DFT results

Crystal	Symmetry	Case	Functional	Result
VFe2	I4/mmm	-	r²SCAN	net moment 1.13 μB per atom
triclinic C36H36N2Si2	P-1	-	r2SCAN+rVV10 shifted to the HSE06 gap	calculated onset above band gap 0.03 eV; direct absorption at 589 nm 0.00 per μm; efficiency of an ideal solar cell 0.5 μm thick by direct absorption 15.4 %
orthorhombic Ca2TiO4	Pnma	Nb_Ti center	r2SCAN with HSE06 band edges	emission width at 300 K (hole capture at charge 0) 0.77 eV
triclinic Cu3OF5	P-1	-	HSE06	calculated band gap 1.24 eV
hexagonal Sc3Pd2Ag3	P-62m	-	r²SCAN	field gradient Vzz (Sc) 2.43 ×10²¹ V/m²; field gradient's asymmetry (Sc) 0.28; quadrupole coupling size (Sc) 12.9 MHz; highest NQR line (Sc) 2.74 MHz; field gradient Vzz (Pd) 9.83 ×10²¹ V/m²; field gradient's asymmetry (Pd) 0.00
trigonal In2Al4As5Sb	P3m1	+0.5% biaxial strain in the (0001) plane	MACE-MPA-0+D3(BJ) (machine-learned potential)	energy relative to the unstrained cell 0.543 meV/atom; mean in-plane stress, positive in tension 0.671 GPa
hexagonal V4ZnGaN2	P-6m2	-	r²SCAN	resistivity times mean free path along worst axis 80.4 ×10⁻¹⁶ Ω m²
rhombohedral BaCo12B6	R-3m	-	r²SCAN	mean Bader charge (Ba) 1.22 e; mean Bader charge (Co) 0.10 e; mean Bader charge (B) -0.40 e
tetragonal Y2ScTe2	P4/mbm	-	r2SCAN+rVV10	sizes of spin moments (with spin-orbit coupling, Sc) 0.54 μB
cubic thallium manganese fluoride	Pm-3m	-	r²SCAN	energy of formation -2.54 eV per atom
monoclinic SnNTe	P21/c	-	r2SCAN+rVV10	energy of formation -0.13 eV per atom
monoclinic scandium oxyfluoride	P21/c	-	r²SCAN	highest phonon frequency 794 cm-1; highest longitudinal phonon frequency at gamma 794 cm-1; mean phonon frequency 335 cm-1; Debye temperature of the mean phonon frequency 643 K; widest phonon gap 0 cm-1; zero point energy 62.3 meV/atom
Ga2Se2S	Cc	-	HSE06	calculated least direct gap 2.60 eV; calculated band gap with spin-orbit coupling 2.58 eV
orthorhombic manganese tetraboride	Immm	(001) facet, 2 B termination above Mn	r²SCAN	work function 5.82 eV
monoclinic C10H4O2S2	P21/c	-	r2SCAN+rVV10 shifted to the HSE06 gap	refractive index at 589 nm (at 25° from c) 1.95; refractive index at 589 nm (along b) 2.20; refractive index at 589 nm (at 38° from a) 2.53
NbCrNi6	Pmm2	-	r²SCAN	plasma frequency 1.65 eV; rms Fermi velocity 1.33 ×10⁵ m/s; resistivity times mean free path 26.4 ×10⁻¹⁶ Ω m²; lowest plasma frequency 1.33 eV; highest plasma frequency 1.92 eV; resistivity times mean free path along best axis 21.7 ×10⁻¹⁶ Ω m²